Computed values

We ran r²SCAN+D3(BJ) on Ca3Mg2Ag [P4/mmm] and found that its volume of the unit cell is 169.7 Å³ and its number of formula units Z is 1. When ReMoVSe5Te [Cm] is calculated with PET-OMat-S+D3(BJ) (machine-learned potential), the volume of the unit cell (Z = 2) is 366.1 Å³. We ran rev-vdW-DF2 on Hf2ZrSnS8 [P1] and found that its volume of the unit cell is 541.0 Å³, its number of atoms in the cell is 24 and its volume per atom is 22.54 Å³. When BaSnZnSb2 [Cmc21] is calculated with GGA-PBEsol, the volume of the unit cell (Z = 4) is 600.6 Å³. We ran r²SCAN on Mg4STe3 [Amm2] and found that its volume of the unit cell is 491.0 Å³ and its number of formula units Z is 2. We ran GGA-PBEsol on HfZr2NbO8 [P-4m2] and found that its volume of the unit cell is 129.8 Å³ and its number of atoms in the cell is 12. We ran r²SCAN+D3(BJ) on C46H44N6Se2 [P-1] and found that its volume of the unit cell (98 atoms) is 947.3 Å³. When Mg3MnO4 [Pmmm] is calculated with HISS, the volume of the unit cell (8 atoms) is 77.08 Å³. When ordered Ga0.8Al0.2Sb [I-4m2] is calculated with HSE, the volume of the unit cell is 580.4 Å³, the number of atoms in the cell is 20 and the volume per atom is 29.02 Å³. We ran r²SCAN on SmAg4In2 [I4/mmm] and found that its volume of the unit cell is 289.5 Å³ and its number of formula units Z is 2. When HfCo2Cu [P4/mmm] is calculated with r²SCAN+rVV10, the volume of the unit cell is 50.75 Å³ and the number of atoms in the cell is 4. When CoCu4Ti7 [Cmm2] is calculated with GGA-PBEsol, the volume of the unit cell is 345.5 Å³ and the number of atoms in the cell is 24. We ran r²SCAN on Li4CaCr3O12 [I-42d] and found that its volume of the unit cell is 901.6 Å³ and its number of formula units Z is 4. When CaZnAg4 [F-43m] is calculated with GGA-PBEsol, the volume of the unit cell (Z = 4) is 461.8 Å³. We ran PET-MAD-S 1.6 (machine-learned potential) on M'-LuTaO4 and found that its volume of the unit cell is 141.7 Å³ and its number of atoms in the cell is 12. We ran r²SCAN+rVV10 on NaTi5O4 [P63mc] and found that its volume of the unit cell (Z = 2) is 226.6 Å³ and its volume per atom is 11.33 Å³. When Rb2MgZn2Se4 [C2/m] is calculated with r²SCAN+rVV10, the volume of the unit cell (18 atoms) is 466.3 Å³ and the volume per atom is 25.91 Å³. When CsHfTe2 [R3m] is calculated with r²SCAN, the volume of the unit cell (hexagonal axes) is 411.9 Å³ and the number of formula units Z is 3. We ran GGA-PBE on Cu3Al5 [Pm] and found that its volume of the unit cell is 115.9 Å³ and its number of atoms in the cell is 8. When BaMnO3 [P63mc] is calculated with r²SCAN+D3, the volume of the unit cell is 134.2 Å³ and the number of atoms in the cell is 10. We ran GGA-PBE on Mo8CoSi2Sb4 [I-42m] and found that its volume of the unit cell is 497.1 Å³ and its number of formula units Z is 2. We ran PET-OMat-S (machine-learned potential) on Ti6VC2N5 [R3m] and found that its volume of the unit cell (hexagonal axes, 42 atoms) is 405.6 Å³ and its volume per atom is 9.657 Å³. When SiGe [C2/c] is calculated with Tersoff (force field), the volume of the unit cell is 340.4 Å³ and the number of formula units Z is 8. When CsK2 [P63/mmc] is calculated with GGA-PBEsol, the volume of the unit cell is 846.5 Å³ and the number of atoms in the cell is 12.